Calculated properties

Formula; Symmetry; Functional; Result
rhombohedral Fe3Ir3Si2; #160; r²SCAN; "Fe 3d partial density of states at the Fermi level per eV per Fe atom 0.68; Ir 5d partial density of states at the Fermi level per eV per Ir atom 0.38; Si 3p partial density of states at the Fermi level per eV per Si atom 0.17"
cubic Mo3As7; #229; r²SCAN; "Mo 4d partial density of states at the Fermi level per eV per Mo atom 0.78; As 4s partial density of states at the Fermi level per eV per As atom 0.016; As 4p partial density of states at the Fermi level per eV per As atom 0.42"
monoclinic Sc4SbTeSe2; #10; r²SCAN; "Sc 3d partial density of states at the Fermi level per eV per Sc atom 0.92; Sb 5s partial density of states at the Fermi level per eV per Sb atom 0.005; Sb 5p partial density of states at the Fermi level per eV per Sb atom 0.087; Te 5s partial density of states at the Fermi level per eV per Te atom 0.004; Te 5p partial density of states at the Fermi level per eV per Te atom 0.077; Se 4p partial density of states at the Fermi level per eV per Se atom 0.040"
monoclinic Pt4CuSn; #12; r²SCAN; "Pt 5d partial density of states at the Fermi level per eV per Pt atom 0.38; Cu 3d partial density of states at the Fermi level per eV per Cu atom 0.20; Sn 5s partial density of states at the Fermi level per eV per Sn atom 0.079; Sn 5p partial density of states at the Fermi level per eV per Sn atom 0.22"
SrPd4Ga8; I4/mmm; r²SCAN; "Sr 4d partial density of states at the Fermi level per eV per Sr atom 0.52; Pd 4d partial density of states at the Fermi level per eV per Pd atom 0.23; Ga 4s partial density of states at the Fermi level per eV per Ga atom 0.085; Ga 4p partial density of states at the Fermi level per eV per Ga atom 0.23"
orthorhombic Ti6NiC4; #63; r²SCAN; "Ti 3d partial density of states at the Fermi level per eV per Ti atom 0.41; Ni 3d partial density of states at the Fermi level per eV per Ni atom 0.34; C 2p partial density of states at the Fermi level per eV per C atom 0.061"
tetragonal FeIrPd; #129; r²SCAN; "Fe 3d partial density of states at the Fermi level per eV per Fe atom 0.64; Ir 5d partial density of states at the Fermi level per eV per Ir atom 0.84; Pd 4d partial density of states at the Fermi level per eV per Pd atom 0.46"
hexagonal Ta3GeC2; #194; r²SCAN; "Ta 5d partial density of states at the Fermi level per eV per Ta atom 0.51; Ge 4s partial density of states at the Fermi level per eV per Ge atom 0.062; Ge 4p partial density of states at the Fermi level per eV per Ge atom 0.25; C 2p partial density of states at the Fermi level per eV per C atom 0.10"
tetragonal La2OsAgC; #123; r²SCAN; "La 5d partial density of states at the Fermi level per eV per La atom 0.58; La 4f partial density of states at the Fermi level per eV per La atom 0.063; Os 5d partial density of states at the Fermi level per eV per Os atom 0.50; Ag 4d partial density of states at the Fermi level per eV per Ag atom 0.049; C 2p partial density of states at the Fermi level per eV per C atom 0.12"
tetragonal CaNiRuGa2; #119; r²SCAN; "Ca 3d partial density of states at the Fermi level per eV per Ca atom 0.14; Ni 3d partial density of states at the Fermi level per eV per Ni atom 0.18; Ru 4d partial density of states at the Fermi level per eV per Ru atom 0.32; Ga 4s partial density of states at the Fermi level per eV per Ga atom 0.016; Ga 4p partial density of states at the Fermi level per eV per Ga atom 0.26"
LaYPtGa; Amm2; r²SCAN; "La 5d partial density of states at the Fermi level per eV per La atom 0.80; La 4f partial density of states at the Fermi level per eV per La atom 0.083; Y 4d partial density of states at the Fermi level per eV per Y atom 0.64; Pt 5d partial density of states at the Fermi level per eV per Pt atom 0.18; Ga 4s partial density of states at the Fermi level per eV per Ga atom 0.012; Ga 4p partial density of states at the Fermi level per eV per Ga atom 0.55"
monoclinic ZnIn4Ga3; #12; r²SCAN; "Zn 3d partial density of states at the Fermi level per eV per Zn atom 0.012; In 5s partial density of states at the Fermi level per eV per In atom 0.11; In 5p partial density of states at the Fermi level per eV per In atom 0.31; Ga 4s partial density of states at the Fermi level per eV per Ga atom 0.098; Ga 4p partial density of states at the Fermi level per eV per Ga atom 0.29"